Calculated properties

MgMnBi2S4Cl2 [C2/m] | r2SCAN (remark: not the ground state) | net magnetic moment: 5.0 μB per formula unit
Au5 Cr1 [#123] | r2SCAN (remark: not the ground state) | net magnetic moment: 4.05 μB per formula unit
La3CoAg2 [Cmmm] | r2SCAN | net magnetic moment: 0.00 μB per formula unit
Br4 Cs1 F2 Rb1 V1 [#119] | r2SCAN (remark: another spin order may be lower) | net magnetic moment: 1.00 μB per formula unit
F5 Fe1 K1 [#123] | r²SCAN+U | net magnetic moment: 0.00 μB per formula unit
Ca2 O8 Ru3 [#12] | HSE06 (remark: other calculations of this phase find no net moment) | net magnetic moment: 4.00 μB per formula unit
Al1 B2 Co1 O6 [#15] | r²SCAN+U | net magnetic moment: 0.00 μB per formula unit
C1 Cr1 In1 N1 [#123] | rSCAN (remark: another spin order may be lower) | net magnetic moment: 2.47 μB per formula unit
Ba1 Hf1 Sn1 Te5 [#2] | r2SCAN | net magnetic moment: 0.00 μB per formula unit
Ge1 Li2 Mg1 [#216] | r²SCAN+rVV10 | net magnetic moment: 0.00 μB per formula unit
Cu1 Ge4 Hf2 [#63] | r2SCAN | net magnetic moment: 0.00 μB per formula unit
La4 O2 Si1 [#166] | r2SCAN (remark: the magnetic order is undecided) | net magnetic moment: 1.04 μB per formula unit
Co2 In3 [#164] | LDA (remark: another spin order may be lower) | net magnetic moment: 0.85 μB per formula unit
C5 Ti1 W4 [#187] | PBEsol (remark: doubtful: two programs disagree under PBEsol; other calculations of this phase find no net moment) | net magnetic moment: 0.55 μB per formula unit
Ba1 Bi1 Sn2 [#123] | r2SCAN | net magnetic moment: 0.00 μB per formula unit
SrLaFe2O6 [R32] | PBEsol+U | net magnetic moment: 9.0 μB per formula unit
Co4 Fe1 Mn3 [#123] | r2SCAN | net magnetic moment: 17.1 μB per formula unit
SrCa2Pb4S7 [C2/m] | r²SCAN+rVV10 | net magnetic moment: 0.00 μB per formula unit
Hf2VN4 [Fd-3m] | r2SCAN | net magnetic moment: 0.00 μB per formula unit
Ni1 O7 S2 [#2] | r2SCAN (remark: another spin order may be lower) | net magnetic moment: 2.0 μB per formula unit
Fe2 Ni2 Pt1 [#166] | LDA (remark: another spin order may be lower) | net magnetic moment: 6.88 μB per formula unit
Cr2 O5 Ti1 [#63] | r²SCAN+U | net magnetic moment: 6.0 μB per formula unit
Ce1 Ge1 Li1 [#194] | PBEsol+SOC (remark: another spin order may be lower) | net magnetic moment: 0.62 μB per formula unit
Cu2In2SnS5 [P1] | optB86b-vdW | net magnetic moment: 0.00 μB per formula unit
Nb3 O6 Y1 [#155] | r2SCAN | net magnetic moment: 0.00 μB per formula unit
C1 N2 Nb2 Y1 [#164] | PBE | net magnetic moment: 0.00 μB per formula unit
Cl1 Li1 N1 V1 [#187] | PBEsol | net magnetic moment: 0.36 μB per formula unit
Sr-122 [#139] | r2SCAN | net magnetic moment: 0.00 μB per formula unit
SrCaH2 [R-3m] | r2SCAN | net magnetic moment: 0.00 μB per formula unit
Cs2SrCo3F12 [C2/m] | r²SCAN+U | net magnetic moment: 3.00 μB per formula unit
O4 Ta1 Ti1 [#109] | PBE (remark: other calculations of this phase find no net moment) | net magnetic moment: 0.99 μB per formula unit
Ag1 Ca1 In4 [#63] | revTPSS | net magnetic moment: 0.00 μB per formula unit